Formula  Space group  Functional  Remark  Result
Sn2InPd3  P-6m2  PET-OMat-S (machine-learned potential)  -  unit cell volume 125.9 Å³; number of formula units Z 1
Pd7Ni  Fm-3m  DFT (LDA)  doubtful  volume of the conventional unit cell 440.7 Å³; number of formula units Z 4